When Ba3TaP3O (Pnma) is calculated with AMSET without the carriers' screening of phonons (r²SCAN's bands fitted to HSE06's, with spin-orbit coupling), the share of polar phonons in the pure crystal's scattering of holes at 600 K is 97 %, the ratio of the best axis's peak power factor with holes at 600 K by AMSET to the worst axis's at that doping is 2.7, the peak power factor with holes at 600 K by AMSET along the best axis is 2.8 μW/(cm K²), the conductivity with 10¹⁹ holes per cm³ at 600 K by AMSET is 6 S/cm and the mobility with 10¹⁹ holes per cm³ at 600 K by AMSET is 4 cm²/(V s).

We ran AMSET without the carriers' screening of phonons (r²SCAN's bands fitted to HSE06's, with spin-orbit coupling) on orthorhombic Sn2GeTe3 (Cmc2_1) (temperature: 600, bands: hse06, carriers: holes, doping: 19) and found that its share of polar phonons in the pure crystal's scattering of holes at 600 K is 81 %, its rate at which polar phonons scatter holes in the pure crystal at 600 K is 59.3 per ps, its conductivity with 10¹⁹ holes per cm³ at 600 K by AMSET is 147 S/cm and its Seebeck coefficient with 10¹⁹ holes per cm³ at 600 K by AMSET is 320 μV/K.

We ran AMSET without the carriers' screening of phonons (r²SCAN's bands fitted to HSE06's, with spin-orbit coupling) on rhombohedral LiNO3 (R-3c) and found that its share of polar phonons in the pure crystal's scattering of holes at 600 K is 92 %, its ratio of the best axis's peak power factor with holes at 600 K by AMSET to the worst axis's at that doping is 14.6, its peak power factor with holes at 600 K by AMSET along the best axis is 4.2 μW/(cm K²), its conductivity with 10¹⁹ holes per cm³ at 600 K by AMSET is 0.00 S/cm and its mobility with 10¹⁹ holes per cm³ at 600 K by AMSET is 0.0 cm²/(V s).

When 2H-LiNbSe2 (P63/mmc) is calculated with AMSET without the carriers' screening of phonons (r²SCAN's bands fitted to HSE06's, with spin-orbit coupling), the share of polar phonons in the pure crystal's scattering of holes at 600 K is 96 %, the ratio of the best axis's peak power factor with holes at 600 K by AMSET to the worst axis's at that doping is 2.9, the peak power factor with holes at 600 K by AMSET along the best axis is 25.2 μW/(cm K²), the conductivity with 10¹⁹ holes per cm³ at 600 K by AMSET is 83 S/cm and the mobility with 10¹⁹ holes per cm³ at 600 K by AMSET is 52 cm²/(V s).

When HgZnTe2 (I-42d) is calculated with AMSET without the carriers' screening of phonons (r²SCAN's bands fitted to HSE06's, with spin-orbit coupling), the share of polar phonons in the pure crystal's scattering of holes at 600 K is 94 %, the ratio of the best axis's peak power factor with holes at 600 K by AMSET to the worst axis's at that doping is 1.0, the peak power factor with holes at 600 K by AMSET along the best axis is 12.2 μW/(cm K²), the conductivity with 10¹⁹ holes per cm³ at 600 K by AMSET is 42 S/cm and the mobility with 10¹⁹ holes per cm³ at 600 K by AMSET is 26 cm²/(V s).